Computed values

r²SCAN+U+rVV10 gives CdI2-type titanium(II) chloride (at 300 K) a median speed (heat carriers along the best direction) of 2.2 km/s and a median lifetime (heat carriers along the best direction) of 8.9 ps. r2SCAN gives La₄O₄Se₂S in Amm2, No. 38 (at 300 K) a median speed (heat carriers along the worst direction) of 1.7 km/s and a median lifetime (heat carriers along the worst direction) of 22 ps.